* MnTiTe4 (space group P2/m): r2SCAN+rVV10 V_zz(Mn) -1.45 ×10²¹ V/m², EFG asymmetry parameter η at the Mn site 0.82, Mn quadrupolar coupling magnitude 11.6 MHz, highest Mn NQR frequency 3.15 MHz, V_zz(Ti) -2.17 ×10²¹ V/m², EFG asymmetry parameter η at the Ti site 0.61
* monoclinic C13H15N3S (space group Cc): r2SCAN+rVV10 V_zz(S) -21.3 ×10²¹ V/m², EFG asymmetry parameter η at the S site 0.87, S quadrupolar coupling magnitude 35.8 MHz, highest S NQR frequency 20.0 MHz
* Hf3Cu4Si6 (space group I4/mmm): DFT (r2SCAN) V_zz(Cu) -1.09 ×10²¹ V/m², EFG asymmetry parameter η at the Cu site 0.53, Cu quadrupolar coupling magnitude 5.82 MHz, highest Cu NQR frequency 3.04 MHz
* rhombohedral AcAmN2 (space group R-3m): DFT (r2SCAN) V_zz(Ac) -26.5 ×10²¹ V/m², EFG asymmetry parameter η at the Ac site 0.00, V_zz(N) -0.28 ×10²¹ V/m², EFG asymmetry parameter η at the N site 0.00, N quadrupolar coupling magnitude 0.139 MHz, highest N NQR frequency 0.104 MHz
* monoclinic RbAgZn2Cl6 (space group C2/c): r2SCAN+rVV10 V_zz(Zn) 3.89 ×10²¹ V/m², EFG asymmetry parameter η at the Zn site 0.80, Zn quadrupolar coupling magnitude 11.5 MHz, highest Zn NQR frequency 3.14 MHz
* monoclinic Cs2AlPu3O12 (space group C2/m): r2SCAN+U V_zz(Cs) 1.20 ×10²¹ V/m², EFG asymmetry parameter η at the Cs site 0.26, Cs quadrupolar coupling magnitude 0.099 MHz, highest Cs NQR frequency 0.021 MHz, V_zz(Al) -1.42 ×10²¹ V/m², EFG asymmetry parameter η at the Al site 0.01
* monoclinic FeRu2Ir6 (space group C2/m): DFT (r2SCAN) V_zz(Fe) -0.93 ×10²¹ V/m², EFG asymmetry parameter η at the Fe site 0.56, V_zz(Ru) 1.69 ×10²¹ V/m², EFG asymmetry parameter η at the Ru site 0.95, Ru quadrupolar coupling magnitude 18.8 MHz, highest Ru NQR frequency 5.00 MHz
* cubic La4Rh3 (space group I-43d): DFT (r2SCAN) V_zz(La) -4.95 ×10²¹ V/m², EFG asymmetry parameter η at the La site 0.00, La quadrupolar coupling magnitude 24.7 MHz, highest La NQR frequency 5.28 MHz, V_zz(Rh) -12.1 ×10²¹ V/m², EFG asymmetry parameter η at the Rh site 0.00
* Mg3Ag4Al4 (space group Immm): DFT (r2SCAN) V_zz(Al) -0.96 ×10²¹ V/m², EFG asymmetry parameter η at the Al site 0.46, Al quadrupolar coupling magnitude 3.39 MHz, highest Al NQR frequency 0.978 MHz
* tetragonal La2IrAgC (space group P4/mmm): DFT (r2SCAN) V_zz(C) -3.90 ×10²¹ V/m², EFG asymmetry parameter η at the C site 0.00
* orthorhombic La2In3Bi3 (space group Pmmm): r2SCAN+rVV10 V_zz(La) -1.40 ×10²¹ V/m², EFG asymmetry parameter η at the La site 0.09, La quadrupolar coupling magnitude 6.96 MHz, highest La NQR frequency 1.49 MHz
* monoclinic CsSnICl2 (space group P21/m): r2SCAN+rVV10 V_zz(Cs) 1.11 ×10²¹ V/m², EFG asymmetry parameter η at the Cs site 0.32, Cs quadrupolar coupling magnitude 0.092 MHz, highest Cs NQR frequency 0.020 MHz, V_zz(Sn) -14.8 ×10²¹ V/m², EFG asymmetry parameter η at the Sn site 0.10